DFT results

| Crystal | Symmetry | Case | Method | Result |
|---|---|---|---|---|
| alpha-Ga4GeO8 | - | Ge 3d5/2 core-level photoemission | HSE06 | core-level-to-VBM binding energy difference 28.36 eV |
| Ba2SrCaSe4 | Cmmm | - | PBEsol | calculated bandgap energy 1.8 eV |